Task: estimate the r²SCAN+SOC result for AgNbO3 (R3c).
Answer: r2SCAN+SOC band gap 2.32 eV
In the lab, AgNbO3 (phase not stated) shows a band gap of 2.86 eV.

Q: What does r²SCAN+SOC give for defect stannite ZnGa₂S₄?
A: The r2SCAN+SOC band gap is 2.46 eV.

Q: What does r²SCAN+SOC give for tetragonal Fr₂ZnF₄ (I4/mmm, tetragonal)?
A: The r2SCAN+SOC band gap is 4.94 eV.

Task: estimate the r²SCAN+SOC result for monoclinic MgBr₂·9H₂O (C2/c, monoclinic).
Answer: r2SCAN+SOC band gap 4.99 eV

Task: estimate the r²SCAN+SOC result for C6H12N2S2 (P21/c).
Answer: r2SCAN+SOC band gap 4.21 eV

Task: estimate the r²SCAN+SOC result for monoclinic CaIn₂F₆ (C2/c, monoclinic).
Answer: r2SCAN+SOC band gap 3.33 eV

Q: What does r²SCAN+SOC give for triclinic C₂₄H₂₂O₄ (P1̄, triclinic)?
A: The r2SCAN+SOC band gap is 3.20 eV.

Task: estimate the r²SCAN+SOC result for LiCd2InS4 (Cm).
Answer: r2SCAN+SOC band gap 1.77 eV

Q: What does r²SCAN+SOC give for tetragonal Cs₂VOF₅ (I4mm, tetragonal)?
A: The r2SCAN+SOC band gap is 3.30 eV.